compound & symmetry & case & theory & Sommerfeld coefficient γ [mJ/(mol K²)] \\
\hline
Cr$_3$GaC$_2$ & P6$_3$/mmc & uniaxial [11$\bar{2}$0] strain of +1%, laterally clamped & PBEsol+DMFT & 22.896 \\
Mg$_2$TiSn & P4/mmm & - & PBEsol+DMFT & 9.408 \\
Ti$_2$V$_2$W$_3$ & R$\bar{3}$m & (10$\bar{1}$1) surface, 3.7 Å thin film & PBEsol+DMFT & 32.221 \\
Rh$_2$Pt$_3$ & I4/mmm & - & PBEsol+DMFT & 24.550 \\
Hf$_3$Mn$_2$Ag & P4/mmm & at 15 GPa & PBEsol+DMFT & 13.776 \\
IrNiO4 & - & (010) film, about 12 Å thick ({110} on the underlying tetragonal axes), with N for the outermost O & PBEsol+DMFT & 28.710 \\
V$_6$Mn$_4$CoPd & I4/mmm & - & PBEsol+DMFT & 43.15 \\
Rh$_6$CuNiAl$_4$ & I4/mmm & (001) plane strained biaxially by +1.2% & PBEsol+DMFT & 31.39 \\
Lu3PdNi2 & P4/mmm & - & PBEsol+DMFT & 8.814 \\
V$_2$TiWS$_8$ & Pmm2 & - & PBEsol+DMFT & 36.06 \\
Ta$_4$WMoRu$_2$ & Amm2 & - & PBEsol+DMFT & 6.408 \\
Pt$_4$NiHg & P4/mmm & - & PBEsol+DMFT & 32.754 \\
TaV$_2$ & Cmmm & [100] axis strained uniaxially by +1.6% & PBEsol+DMFT & 16.047 \\
NbMoIr2Co4 & Pm & 1 + 1 superlattice & PBEsol+DMFT & 23.752 \\
ordered Zr$_{0.25}$Ti$_{0.75}$Te$_2$ & R$\bar{3}$m & - & PBEsol+DMFT & 2.400 \\
CoPt4Ni3 & I4/mmm & - & PBEsol+DMFT & 72.504 \\